Computed values

When B19 TiPd (space group Pmma) is calculated with DFT (PBE), the conventional cell volume is 62.86 Å³ and the number of atoms in the cell is 4.

We ran DFT-LDA on Ni6Ge2Si (space group P-6) and found that its conventional cell volume is 98.93 Å³ and its number of atoms in the cell is 9.